Task: estimate the evGW@r²SCAN result for CuAlSTe in #9 (biaxially strained by +3% in the (001) plane).
Answer: theoretical band gap E_g 2.12 eV

Q: What does HSE06 give for PbGe₂Si₅ in #25 (at 6 gigapascals)?
A: The theoretical band gap E_g is 0.27 eV.